Simulation summary

With ensemble Monte Carlo (on r2SCAN's valleys corrected by HSE06), we obtain for Zn₂MgS₃ [Cmc2₁, orthorhombic] (bands: hse06, direction: fastest, kelvin: 300, field: 100, length: 50) a maximum electron drift velocity of 1.82 10⁷ cm/s, an electric field to reach 90% of the maximum electron drift velocity of 75 kV/cm, an electron peak-velocity field of 97 kV/cm, a percentage fall in electron velocity from its maximum on doubling the field of 39 %, an electron drift velocity v_d at E = 100 kV/cm of 1.82 10⁷ cm/s and an average electron energy at 100 kV/cm of 0.355 eV.

With ensemble Monte Carlo (on r2SCAN's valleys corrected by HSE06), we obtain for chalcopyrite ZnGeAs₂ (bands: hse06, direction: fastest, kelvin: 300, field: 100, length: 50) a maximum electron drift velocity of 1.48 10⁷ cm/s, an electric field to reach 90% of the maximum electron drift velocity of 1.2 kV/cm, an electron peak-velocity field of 1.7 kV/cm, a percentage fall in electron velocity from its maximum on doubling the field of 29 %, an electron drift velocity v_d at E = 100 kV/cm of 0.57 10⁷ cm/s and an average electron energy at 100 kV/cm of 0.520 eV.